Crystal & Symmetry & Theory & Result \\
\hline
Hf2TiCu & P4/mmm & r²SCAN & 5d-projected local density of states at the Fermi level per eV per hafnium atom 0.82; 3d-projected local density of states at the Fermi level per eV per titanium atom 0.53; 3d-projected local density of states at the Fermi level per eV per copper atom 0.078 \\
rhombohedral SrZn$_{3}$Sn$_{3}$ & #166 & r²SCAN & 4d-projected local density of states at the Fermi level per eV per strontium atom 0.30; 3d-projected local density of states at the Fermi level per eV per zinc atom 0.008; 5s-projected local density of states at the Fermi level per eV per tin atom 0.058; 5p-projected local density of states at the Fermi level per eV per tin atom 0.48 \\
tetragonal VPt$_{12}$Ga$_{3}$ & #123 & r²SCAN & 3d-projected local density of states at the Fermi level per eV per vanadium atom 0.94; 5d-projected local density of states at the Fermi level per eV per platinum atom 0.73; 4s-projected local density of states at the Fermi level per eV per gallium atom 0.046; 4p-projected local density of states at the Fermi level per eV per gallium atom 0.080 \\
Fe6IrPt5 & Immm & r²SCAN & 3d-projected local density of states at the Fermi level per eV per iron atom 0.41; 5d-projected local density of states at the Fermi level per eV per iridium atom 0.30; 5d-projected local density of states at the Fermi level per eV per platinum atom 0.18 \\
TiPdPtCu & F-43m & r²SCAN & 3d-projected local density of states at the Fermi level per eV per titanium atom 1.09; 4d-projected local density of states at the Fermi level per eV per palladium atom 0.30; 5d-projected local density of states at the Fermi level per eV per platinum atom 0.27; 3d-projected local density of states at the Fermi level per eV per copper atom 0.092 \\
tetragonal VZnAl$_{2}$ & #123 & r²SCAN & 3d-projected local density of states at the Fermi level per eV per vanadium atom 0.89; 3d-projected local density of states at the Fermi level per eV per zinc atom 0.008; 3p-projected local density of states at the Fermi level per eV per aluminum atom 0.13 \\
monoclinic Na$_{2}$Cu$_{2}$Se$_{3}$ & #12 & r²SCAN & 3d-projected local density of states at the Fermi level per eV per copper atom 0.63; 4p-projected local density of states at the Fermi level per eV per selenium atom 0.78 \\
rhombohedral Sc$_{3}$Ni$_{8}$Al & #160 & r²SCAN & 3d-projected local density of states at the Fermi level per eV per scandium atom 0.54; 3d-projected local density of states at the Fermi level per eV per nickel atom 0.73; 3p-projected local density of states at the Fermi level per eV per aluminum atom 0.58 \\
hexagonal CaNi$_{6}$Ga$_{4}$ & #187 & r²SCAN & 3d-projected local density of states at the Fermi level per eV per calcium atom 0.30; 3d-projected local density of states at the Fermi level per eV per nickel atom 0.51; 4s-projected local density of states at the Fermi level per eV per gallium atom 0.049; 4p-projected local density of states at the Fermi level per eV per gallium atom 0.30 \\
orthorhombic MoCoB & #62 & r²SCAN & 4d-projected local density of states at the Fermi level per eV per molybdenum atom 0.30; 3d-projected local density of states at the Fermi level per eV per cobalt atom 0.42; 2p-projected local density of states at the Fermi level per eV per boron atom 0.049 \\
NbNiZn2 & P4/mmm & r²SCAN & 4d-projected local density of states at the Fermi level per eV per niobium atom 0.98; 3d-projected local density of states at the Fermi level per eV per nickel atom 0.66; 3d-projected local density of states at the Fermi level per eV per zinc atom 0.019 \\
CaIr4Sn6 & I-42m & r²SCAN & 3d-projected local density of states at the Fermi level per eV per calcium atom 0.10; 5d-projected local density of states at the Fermi level per eV per iridium atom 0.18; 5s-projected local density of states at the Fermi level per eV per tin atom 0.020; 5p-projected local density of states at the Fermi level per eV per tin atom 0.17 \\